We ran r2SCAN+U on F9K3MgV2 (space group P-3m1) and found that its E_form is -3.25 eV per atom. When κ-FeHf9W4 is calculated with r2SCAN meta-GGA, the E_form is -0.05 eV per atom. When GeInSb (space group R3m) is calculated with HSE06 hybrid DFT (remark: doubtful: it includes the strain energy of another functional's geometry), the E_form is 0.11 eV per atom. As measured, IRb (Fm-3m) has a formation enthalpy of -328 kJ/mol (298 K). When CsCl-type IRb (space group Pm-3m) is calculated with RPA@r2SCAN, the E_form is -1.86 eV per atom. We ran r2SCAN+U on F5NiSr (space group C2/c) and found that its E_form is -2.90 eV per atom. We ran r2SCAN+rVV10 on Br2Cl4Rb2Re (space group I4/mmm) and found that its E_form is -1.52 eV per atom. When Ge8Pd3Pt3 (space group P2/m) (P2/m configuration, 0% heteroatomic pairs) is calculated with r2SCAN meta-GGA, the E_form is -0.31 eV per atom. We ran r2SCANh on Ge3O32Ti5Zn16 (space group C2/m) (NSP calculation) and found that its E_form is -2.14 eV per atom. When InBi (space group Pnma) is calculated with r2SCAN+rVV10, the E_form is 0.01 eV per atom. When Ga2S5Si (space group C222_1) is calculated with r2SCAN+rVV10, the E_form is -0.78 eV per atom. When BFeMn (space group Pnma) is calculated with r2SCAN meta-GGA, the E_form is -0.27 eV per atom. We ran SevenNet-l3i5 (machine-learned potential) on As6NbO12 (space group R-3) and found that its E_form is -1.44 eV per atom. We ran r2SCAN meta-GGA on GeNpO5Rb (space group C2/c) and found that its E_form is -2.51 eV per atom. We ran r2SCAN meta-GGA on Ge4Pt3Sr2Zn (space group P-4m2) and found that its E_form is -0.76 eV per atom. We ran r2SCAN+rVV10 on AsBi2S2 (space group C2/m) and found that its E_form is -0.30 eV per atom. When Ba2HfLi2Se5 (space group C2/m) is calculated with HSE06 hybrid DFT, the E_form is -1.80 eV per atom. In the lab, AlNi (Pm-3m) shows a formation enthalpy of -0.609 eV/atom (298 K). We ran r2SCAN-L on β-AlNi and found that its E_form is -0.64 eV per atom. We ran r2SCAN-L on Mg2PtSi (space group P6_3/mmc) and found that its E_form is -0.57 eV per atom. When La2Zn4GeSi3 (space group P-4m2) is calculated with r2SCAN meta-GGA, the E_form is -0.46 eV per atom. When AsCd2P3Si2 (space group C2) is calculated with DFT-LDA, the E_form is -0.18 eV per atom. When Am3Cr4LuO12 (space group Pm) is calculated with r2SCAN+U, the E_form is -2.96 eV per atom. When AlN4Sc2Y (space group P4mm) is calculated with MACE-MPA-0 (machine-learned potential), the E_form is -1.52 eV per atom. We ran DFT-LDA on AgSn (space group Amm2) (remark: doubtful: it includes the strain energy of another functional's geometry) and found that its E_form is 0.13 eV per atom. We ran r2SCAN meta-GGA on Cu2PdS4Sn (space group I-42m) and found that its E_form is -0.33 eV per atom. We ran r2SCAN meta-GGA on MgSn2Y (space group I-42m) and found that its E_form is -0.56 eV per atom. When C6H28N6S6Sn2 (space group P-1) is calculated with PBEsol+D3 (remark: doubtful: it includes the strain energy of another functional's geometry), the E_form is -0.35 eV per atom. When Cu2GaLi3MgSi (space group P-4m2) is calculated with r2SCAN meta-GGA, the E_form is -0.26 eV per atom. We ran r2SCAN+rVV10 on AsBaISr (space group R3m) and found that its E_form is -1.73 eV per atom. When COTa2 (space group P3m1) is calculated with r2SCAN+D3(BJ), the E_form is -0.93 eV per atom. When KS2V (space group C2/c) is calculated with r2SCAN+rVV10, the E_form is -1.28 eV per atom. In experiments on Co2O4Si (Pnma), the formation enthalpy is -1408 kJ/mol, or -2.085 eV/atom (298 K). When spinel Co2O4Si is calculated with r2SCAN+U, the E_form is -2.05 eV per atom. We ran r2SCAN meta-GGA on La2MgCu4Si3 (space group P-4m2) and found that its E_form is -0.50 eV per atom.